DFT-r2SCAN gives Ni5PdZn6 in Cmmm a hyperbolic bandwidth of 0.00 eV and a ⟨ε2^inter⟩ (800–2500 nm) of 20.

DFT-r2SCAN predicts that tetragonal Pt2 Ru1 V1 in P4/mmm has a ħω_p (intraband, unscreened) of 5.93 eV, a minimum principal-axis bare plasma energy ħω_p,min of 5.86 eV, a solar absorptance at zero transmittance of 33 %, a visible transmittance T_vis at a film thickness of 10 nm of 8 %, a hyperbolic bandwidth of 0.00 eV and a ⟨ε2^inter⟩ (800–2500 nm) of 41.